First-principles data

rhombohedral BaAg8Te6 (R-3, no. 148) by r²SCAN+rVV10 → ρλ along the worst axis 156 ×10⁻¹⁶ Ω m²